At the HSE06+D3 level, C6H4N2O4 (#14) shows a unit cell volume (32 atoms) of 332.1 Å³ and a volume per atom of 10.38 Å³. At the HSE06 level, ordered InAs0.75Sb0.25 (#160) shows a volume of the unit cell (hexagonal axes) of 722.5 Å³ and a number of atoms in the cell of 24. According to PBEsol, LiLaCu2P2 (#164) has a cell volume of 93.61 Å³ and a number of atoms in the cell of 6. At the revPBE0 level, In2Al4P3Sb3 (P3m1) shows a cell volume of 319.8 Å³ and a number of formula units Z of 1. According to PBE, DyPdGe2 (#71) has a conventional cell volume of 627.5 Å³ and a number of formula units Z of 8. According to SevenNet-l3i5 (machine-learned potential), TaPtRhZn (#119) has a volume of the conventional unit cell (Z = 2) of 122.7 Å³. According to PET-OMAD-S (machine-learned potential), MgCdZn2O4 (Amm2) has a unit cell volume of 214.6 Å³ and a number of formula units Z of 2. At the PBE level, sulvanite Cu3NbSe4 shows a conventional cell volume of 187.3 Å³ and a number of atoms in the cell of 8. According to r²SCAN+rVV10, SbI3 (#12) has a unit cell volume of 664.8 Å³, a number of atoms in the cell of 16 and a volume per atom of 41.55 Å³. According to PBEsol, Lu (#194) has a cell volume (2 atoms) of 54.91 Å³. At the AM05 level, MgIn2Se2Te2 (#5) shows a unit-cell volume (14 atoms) of 451.3 Å³. At the r²SCAN level, BaPdO3 (#186) shows a cell volume (Z = 2) of 150.9 Å³. At the PBEsol level, HfTi2CN2 (#164) shows a cell volume V of 61.63 Å³ and a number of formula units Z of 1. At the r²SCAN level, TiPd5Hg2 (#123) shows a cell volume (8 atoms) of 128.9 Å³. At the r²SCAN+rVV10 level, Hg2TeSe (P-4m2) shows a conventional cell volume of 127.3 Å³ and a number of atoms in the cell of 4. According to r²SCAN+D3, monoclinic Bi2O3 has a unit-cell volume of 326.6 Å³, a number of atoms in the cell of 20 and a volume per atom of 16.33 Å³.